First-principles data

Task: estimate the PET-MAD-S 1.6 (machine-learned potential) result for zinc-blende beryllium selenide.
Answer: volume of the conventional unit cell 137.7 Å³ and number of formula units Z 4

Task: estimate the HSE06 result for Ga$_{2}$Ir$_{2}$NiSiTi$_{3}$ (Amm2).
Answer: volume of the conventional unit cell 255.3 Å³ and number of formula units Z 2